First-principles data

farringtonite-type MgCo₂(PO₄)₂; r²SCAN+U (remark: without LO-TO splitting); highest zone-center phonon frequency: 1120 cm⁻¹